First-principles data

compound & symmetry & functional & remark & result \\
\hline
intermetallic Ca$_{2}$LaAg$_{2}$Ga$_{7}$ & No. 166 & PBEsol & - & unit-cell volume (hexagonal axes, Z = 3) 708.2 Å³ \\
intermetallic La$_{12}$Co$_{6}$Al & No. 204 & r2SCAN & - & unit-cell volume (Z = 2) 1048 Å³; volume per atom 27.59 Å³ \\
Ti$_{5}$ReO$_{12}$ (titanium rhenium oxide) & No. 2 & r2SCAN+U & - & unit-cell volume (Z = 2) 411.5 Å³; volume per atom 11.43 Å³ \\
FeRh$_{2}$Ge (iron rhodium germanide) & No. 225 & PBEsol & - & unit-cell volume (Z = 4) 213.0 Å³ \\
C10H12Sb2O4 & P-1 & HSE06+D3(BJ) & - & unit-cell volume (28 atoms) 325.0 Å³; volume per atom 11.61 Å³ \\
SrMgF$_{4}$ (strontium magnesium fluoride) & No. 123 & LDA & - & unit-cell volume 75.04 Å³; number of atoms in the cell 6 \\
Ga$_{3}$P$_{2}$As & No. 156 & MACE-MPA-0 (machine-learned potential) & - & unit-cell volume (Z = 1) 130.6 Å³ \\
La$_{2}$YRh$_{3}$C$_{6}$ (lanthanum yttrium rhodium carbide) & No. 5 & PBEsol & doubtful: it relaxed to a cell whose proportions differ from the given one's by over 8% & unit-cell volume (Z = 2) 337.7 Å³ \\
intermetallic Sr$_{3}$Pd$_{6}$In$_{2}$ & No. 229 & r2SCAN & - & unit-cell volume 990.4 Å³; number of atoms in the cell 44; volume per atom 22.51 Å³ \\
MgPb3Se4 & P-43m & PET-OMAD-S (machine-learned potential) & - & unit-cell volume 283.1 Å³; number of atoms in the cell 8 \\
intermetallic RhPt$_{8}$Al$_{2}$ & No. 12 & r2SCAN & - & unit-cell volume 325.9 Å³; number of atoms in the cell 22; volume per atom 14.81 Å³ \\
CsLiYI$_{5}$ (cesium lithium yttrium iodide) & No. 15 & r2SCAN+rVV10 & - & unit-cell volume 1404 Å³; number of formula units Z 4 \\
CaGa2Te4 & P-42m & PET-OMat-S (machine-learned potential) & - & unit-cell volume 264.1 Å³; number of formula units Z 1; volume per atom 37.73 Å³ \\
Ca$_{5}$SiAs$_{2}$ & No. 40 & r2SCAN & - & unit-cell volume 865.0 Å³; number of formula units Z 4 \\
SrCuVTe3 & P21/m & r2SCAN+rVV10 & - & unit-cell volume (Z = 2) 320.3 Å³ \\
Y4Ge3S12 & R3c & r2SCAN & - & unit-cell volume (hexagonal axes) 2473 Å³; number of atoms in the cell 114; volume per atom 21.69 Å³ \\